N2TaV in P-6m2, hexagonal; PET-OMat-S (machine-learned potential); volume of the conventional unit cell (Z = 1): 39.34 Å³
Pb5S2Se3 in C2/m; SevenNet-l3i5 (machine-learned potential); cell volume V (20 atoms): 577.3 Å³; volume per atom: 28.87 Å³
Mg6W in Fm-3m, cubic; r2SCAN meta-GGA; unit cell volume (Z = 4): 608.0 Å³
Mg2CoGa3 in Cmcm; r2SCAN meta-GGA; volume of the unit cell (24 atoms): 373.7 Å³; volume per atom: 15.57 Å³